First-principles data

Task: estimate the r2SCAN result for In₃GaP₄ [P4̄3m, cubic].
Answer: Frohlich mass (hole) 0.52 m_e and Frohlich mass (electron) 0.091 m_e

Task: estimate the r2SCAN result for dehydroxylated pyrophyllite (Al₂Si₄O₁₁).
Answer: Frohlich mass (hole) 7.1 m_e and Frohlich mass (electron) 0.51 m_e

Q: What does r2SCAN give for Cd₃ZnTe₄ [P4̄3m, cubic]?
A: The Frohlich mass (hole) is 0.57 m_e and the Frohlich mass (electron) is 0.098 m_e.

Task: estimate the r2SCAN result for low cristobalite (silica).
Answer: Frohlich mass (hole) 2.4 m_e and Frohlich mass (electron) 0.54 m_e